Calculated properties

With r²SCAN with HSE06 band edges, we obtain for a H vacancy in HO4RbS (#7) (site 2a: 0.0 0.43 0.3) (remark: further charges may be stable) a zero phonon line (electron capture at charge 0) of 4.32 eV, a relaxation energy (electron capture at charge 0) of 1.59 eV, a mean phonon energy (electron capture at charge 0) of 85 meV, a classical barrier to nonradiative capture (electron capture at charge 0) of 1.17 eV, an emission peak if radiative (electron capture at charge 0) of 2.73 eV and an emission width at 300 K (electron capture at charge 0) of 0.90 eV.
Calculations on a C vacancy in C14H6K2O18Tb2 (#2) (2i site at (0.47, 0.66, 0.96)) with r²SCAN+rVV10 with HSE06 band edges (remark: further charges may be stable) yield a zero phonon line (electron capture at charge +1) of 3.54 eV, a relaxation energy (electron capture at charge +1) of 0.77 eV, a mean phonon energy (electron capture at charge +1) of 116 meV, a classical barrier to nonradiative capture (electron capture at charge +1) of 2.50 eV, an emission peak if radiative (electron capture at charge +1) of 2.77 eV and an emission width at 300 K (electron capture at charge +1) of 0.71 eV.
With r²SCAN with HSE06 band edges, we obtain for a Pt vacancy in MgO6PtSr3 (#167) a zero phonon line (electron capture at charge -3) of 2.64 eV, a relaxation energy (electron capture at charge -3) of 0.93 eV, a mean phonon energy (electron capture at charge -3) of 44 meV, a lower bound on the Huang Rhys factor (electron capture at charge -3) of 21.1, a classical barrier to nonradiative capture (electron capture at charge -3) of 0.78 eV and an emission peak if radiative (electron capture at charge -3) of 1.71 eV.
Calculations on an Al vacancy in AgAlSeTe (#24) with r²SCAN+rVV10 with HSE06 band edges yield a zero phonon line (hole capture at charge -2) of 1.16 eV, a relaxation energy (hole capture at charge -2) of 0.16 eV, an emission peak if radiative (hole capture at charge -2) of 1.00 eV and an emission width at 300 K (hole capture at charge -2) of 0.22 eV.
With r²SCAN with HSE06 band edges, we obtain for a Ba vacancy in BaO3Ti (#20) (multiplicity 8, Wyckoff letter c, fractional position 0.01, 0.33, 0.1) a zero phonon line (electron capture at charge +3) of 2.63 eV, a relaxation energy (electron capture at charge +3) of 1.28 eV, a mean phonon energy (electron capture at charge +3) of 87 meV, a lower bound on the Huang Rhys factor (electron capture at charge +3) of 14.8, a classical barrier to nonradiative capture (electron capture at charge +3) of 0.35 eV and an emission peak if radiative (electron capture at charge +3) of 1.35 eV.
Calculations on interstitial H in Sn2O(CN2) (Pccn) with r²SCAN with HSE06 band edges yield a zero phonon line (electron capture at charge 0) of 1.42 eV, a relaxation energy (electron capture at charge 0) of 0.76 eV, a mean phonon energy (electron capture at charge 0) of 56 meV, a lower bound on the Huang Rhys factor (electron capture at charge 0) of 13.5, a classical barrier to nonradiative capture (electron capture at charge 0) of 0.15 eV and an emission peak if radiative (electron capture at charge 0) of 0.66 eV.
With r²SCAN with HSE06 band edges, we obtain for substitutional Mg on the Ga site in Ag2BGaO4 (#82) (remark: further charges may be stable) a zero phonon line (electron capture at charge 0) of 0.76 eV, a relaxation energy (electron capture at charge 0) of 0.80 eV, a mean phonon energy (electron capture at charge 0) of 62 meV and a classical barrier to nonradiative capture (electron capture at charge 0) of 0.00 eV.
With r²SCAN with HSE06 band edges, we obtain for substitutional Y on the Sr site in F6NiSr (#166) (remark: further charges may be stable) a zero phonon line (hole capture at charge 0) of 2.24 eV, a relaxation energy (hole capture at charge 0) of 1.03 eV, a mean phonon energy (hole capture at charge 0) of 47 meV, a lower bound on the Huang Rhys factor (hole capture at charge 0) of 22.0, a classical barrier to nonradiative capture (hole capture at charge 0) of 0.36 eV and an emission peak if radiative (hole capture at charge 0) of 1.21 eV.
Calculations on N vacancy in orthorhombic ZnSiN2 (Pna21) (site 4a at 0.11 0.15 0.41) with HSE (remark: further charges may be stable) yield a zero phonon line (hole capture at charge 0) of 3.65 eV, a relaxation energy (hole capture at charge 0) of 0.84 eV, a mean phonon energy (hole capture at charge 0) of 62 meV, a lower bound on the Huang Rhys factor (hole capture at charge 0) of 13.7, a classical barrier to nonradiative capture (hole capture at charge 0) of 2.34 eV and an emission peak if radiative (hole capture at charge 0) of 2.81 eV.
With r²SCAN with HSE06 band edges, we obtain for substitutional As on the Si site in X2-O5SiY2 (#15) a zero phonon line (hole capture at charge -1) of 3.63 eV, a relaxation energy (hole capture at charge -1) of 1.53 eV, a mean phonon energy (hole capture at charge -1) of 54 meV, a lower bound on the Huang Rhys factor (hole capture at charge -1) of 28.2, a classical barrier to nonradiative capture (hole capture at charge -1) of 0.72 eV and an emission peak if radiative (hole capture at charge -1) of 2.10 eV.
With r²SCAN with HSE06 band edges, we obtain for antisite Ba on the Zn sublattice in As2BaO8Zn2 (#14) (crystallographic site 4e, x/a = 0.43, y/b = 0.08, z/c = 0.72) (remark: further charges may be stable) a zero phonon line (electron capture at charge +1) of 4.02 eV, a relaxation energy (electron capture at charge +1) of 1.33 eV, a mean phonon energy (electron capture at charge +1) of 54 meV, a lower bound on the Huang Rhys factor (electron capture at charge +1) of 24.9, a classical barrier to nonradiative capture (electron capture at charge +1) of 1.35 eV and an emission peak if radiative (electron capture at charge +1) of 2.69 eV.
Calculations on antisite Ca on the In sublattice in CaIn2O4 (#227) with r²SCAN with HSE06 band edges (remark: further charges may be stable) yield a zero phonon line (electron capture at charge 0) of 2.62 eV, a relaxation energy (electron capture at charge 0) of 0.95 eV, a mean phonon energy (electron capture at charge 0) of 47 meV, a lower bound on the Huang Rhys factor (electron capture at charge 0) of 20.2, a classical barrier to nonradiative capture (electron capture at charge 0) of 0.73 eV and an emission peak if radiative (electron capture at charge 0) of 1.67 eV.
With r²SCAN+rVV10 with HSE06 band edges, we obtain for Mg on Cu's site in CuTiPSe5 (P-1) (site 2i at 0.04 0.35 0.37) a zero phonon line (electron capture at charge +1) of 0.49 eV, a relaxation energy (electron capture at charge +1) of 0.16 eV, a mean phonon energy (electron capture at charge +1) of 21 meV, a lower bound on the Huang Rhys factor (electron capture at charge +1) of 7.5, a classical barrier to nonradiative capture (electron capture at charge +1) of 0.17 eV and an emission peak if radiative (electron capture at charge +1) of 0.33 eV.
With r²SCAN+rVV10 with HSE06 band edges, we obtain for antisite Nb on the Li sublattice in Cl6LiNb (#148) (remark: further charges may be stable; The perfect crystal gains by a distortion that a defect or a carrier set off in another calculation, so it is probably unstable at 0 K, and these numbers are for the undistorted form) a zero phonon line (hole capture at charge +3) of 2.28 eV, a relaxation energy (hole capture at charge +3) of 0.93 eV, a mean phonon energy (hole capture at charge +3) of 36 meV, a lower bound on the Huang Rhys factor (hole capture at charge +3) of 26.1, a classical barrier to nonradiative capture (hole capture at charge +3) of 0.49 eV and an emission peak if radiative (hole capture at charge +3) of 1.35 eV.
Calculations on Nb on Zr's site in SrZrO3 (Pnma) with HSE yield a zero phonon line (hole capture at charge 0) of 4.22 eV, a relaxation energy (hole capture at charge 0) of 1.00 eV, a mean phonon energy (hole capture at charge 0) of 85 meV, a lower bound on the Huang Rhys factor (hole capture at charge 0) of 11.8, a classical barrier to nonradiative capture (hole capture at charge 0) of 2.59 eV and an emission peak if radiative (hole capture at charge 0) of 3.22 eV.
With r²SCAN+rVV10 with HSE06 band edges, we obtain for K vacancy in K3Na2SnP3 (Cmce) (site 16g at 0.17 0.23 0.82) (remark: further charges may be stable) a zero phonon line (electron capture at charge 0) of 1.33 eV, a relaxation energy (electron capture at charge 0) of 0.33 eV, a mean phonon energy (electron capture at charge 0) of 23 meV, a lower bound on the Huang Rhys factor (electron capture at charge 0) of 13.9, a classical barrier to nonradiative capture (electron capture at charge 0) of 0.78 eV and an emission peak if radiative (electron capture at charge 0) of 1.00 eV.